Simulation summary

[r2SCAN+rVV10] orthorhombic PtSi (100)/α-Pt₂Si (101): work of separation W_sep = 2.44 J m-2, minimum distance across the interface d_min = 2.44 Å, work function of PtSi minus that of Pt₂Si = 0.0940 eV
[r2SCAN+rVV10] tetragonal CaHI (001)/cubic GaSb (100): work of separation W_sep = 0.19 J m-2, minimum distance across the interface d_min = 3.63 Å, dipole-induced potential shift at the interface = -0.22 eV
[r2SCAN+rVV10] cubic CeO₂ (111)/orthorhombic BaZnOS (001): work of separation W_sep = 0.50 J m-2, minimum distance across the interface d_min = 2.05 Å, dipole-induced potential shift at the interface = 0.09 eV
[r2SCAN+rVV10] trigonal CaMg₂Sb₂ (0001)/monoclinic Cu₂SiSe₃ (010): work of separation W_sep = 0.71 J m-2, minimum distance across the interface d_min = 2.52 Å, dipole-induced potential shift at the interface = -1.29 eV